tetragonal Nb3Ru [P4/mmm, no. 123] | r2SCAN | ΘD (elastic) 367.0 K
tetragonal LuOs2Si2 [I4/mmm, no. 139] | PET-OMAD-S (machine-learned potential) | ΘD (elastic) 308.1 K
W7Ir [C2/m] | PBEsol | ΘD (elastic) 357.2 K
hexagonal MgCdZnTe3 [P63mc, no. 186] | PBEsol | ΘD (elastic) 178.9 K
trigonal Ba2Au [P-3m1, no. 164] | PBEsol | ΘD (elastic) 97.27 K
hexagonal TaNiAl [P-6m2, no. 187] | PBEsol | ΘD (elastic) 391.3 K
tetragonal CsRbNa2S2 [P4mm, no. 99] | vdW-DF2 | ΘD (elastic) 199.6 K
SrCO3 [R3m] | HSE12s | ΘD (elastic) 414.9 K
rhombohedral CeNF [R-3m, no. 166] | HSE06 | ΘD (elastic) 417.4 K
Be2CuAlTe4 [I-42m] | r2SCAN | ΘD (elastic) 288.9 K
monoclinic GaBAsSb [Cc, no. 9] | PET-OMAD-S (machine-learned potential) | ΘD (elastic) 362.4 K
monoclinic LuSbO4 [P21/c, no. 14], on the lattice of LuBiO4 | PBEsol | ΘD (elastic) 317.2 K
ZnGa2Se2S2 [Cmm2], 1 + 1 superlattice | PET-OMAD-S (machine-learned potential) | ΘD (elastic) 303.0 K
LaPtAl [C2/m], on the lattice of LaNiAl | r2SCAN | ΘD (elastic) 249.0 K